ordered LaIn₀.₅Ga₀.₅ (100) surface (P4/mmm, No. 123), terminated by 2 La over InGa / r²SCAN / work function Φ 3.08 eV
SmSI-type HfNCl, electron transport / HSE06 + SOC / Seebeck coefficient at 600 K and a carrier concentration of 1e+18 cm⁻³ -653 μV K⁻¹ / Seebeck coefficient at 600 K and a carrier concentration of 1e+19 cm⁻³ -454 μV K⁻¹ / Seebeck coefficient at 600 K and a carrier concentration of 1e+20 cm⁻³ -256 μV K⁻¹ / Seebeck coefficient at 600 K and a carrier concentration of 1e+21 cm⁻³ -72 μV K⁻¹
FeSi-type OsSi / r²SCAN / isotropic average of the electronic dielectric tensor 20.99
LaPO (Cmcm, No. 63) / r²SCAN / unscreened Drude ħω_p 3.36 eV / minimum principal-axis bare plasma energy ħω_p,min 0.29 eV / lowest plasmon energy 2.21 eV / photon-energy span of the clear window above the plasmon 0.24 eV / percentage of solar radiation absorbed by an opaque slab 63 % / light transmittance τv of a 10 nm layer 88 %
orthorhombic Pt₃Ge₂ (101)/anti-ThCr2Si2-type Gd₂BiO₂ (101) / r2SCAN+rVV10 / separation work 1.42 J m⁻² / shortest interatomic distance across the interface 1.85 Å / contact potential across the interface 2.89 eV
C₃₄H₃₀N₂NiO₁₂ (P1̄, No. 2) / r2SCAN+rVV10 / bulk modulus K 24 GPa
NaMgScWO₆ (R3, No. 146) / r²SCAN / calculated lowest direct bandgap 4.18 eV
fluorite-type PbF₂ (111)/CuZn (110) interface / r2SCAN+rVV10 (remark: this method failed a lab check: a work of adhesion's change between two substrates) / ideal work of separation (W_sep) 0.58 J m⁻² / work of adhesion (lesser of the work of separation and twice the metal surface energy) 0.58 J m⁻² / θc 130 deg
CrPdAu6 (P4/mmm) / r²SCAN / Cr 3d projected DOS at the Fermi level (states/eV per Cr atom) 0.34 / Pd 4d projected DOS at the Fermi level (states/eV per Pd atom) 0.20 / Au 5d projected DOS at the Fermi level (states/eV per Au atom) 0.11
In₃B₂As₄Sb (R3m, No. 160) / EV93 (remark: doubtful) / density of states within about 0.2 eV of the Fermi energy 0.039 states/eV per atom
Nb₂MoNi (Fm3̄m, No. 225) / r²SCAN / minimum optical phonon frequency ω_min at the Γ point (imaginary modes negative) 158.4 cm-1
Ge, Bi_Ge-Bi_Ge / HSE06 / association energy (isolated defects minus complex) for Bi_Ge• + Bi_Ge• → (Bi_Ge-Bi_Ge)•• -0.35 eV / association energy (isolated defects minus complex) for Bi_Ge• + Bi_Ge• + 2 e⁻ → (Bi_Ge-Bi_Ge)× 0.24 eV
TaN-terminated TaN (101̄1) (tungsten carbide type)/Al (001) interface / r2SCAN+rVV10 (remark: this method failed its lab check) / ideal work of separation (W_sep) 3.22 J m⁻² / work of adhesion (lesser of the work of separation and twice the metal surface energy) 2.39 J m⁻² / θc 0 deg
IrSbS (Pca2₁, No. 29), at 300 K / r²SCAN / a-axis κph within one 100 nm crystallite 9.6 W/m-K / phonon thermal conductivity in the b direction inside one 100 nm grain 8.2 W/m-K / κL along c in a single 100 nm grain 11 W/m-K
LaRh4Bi12 (Im-3) / r2SCAN+rVV10 / lightness (L*) 83 / redness (a*) 1 / b* coordinate in CIELAB colour space 3 / C*ab 3
Cu7Al3 (C2/m), (100) surface, 6.4 Å film / LDA / work function Φ 4.55 eV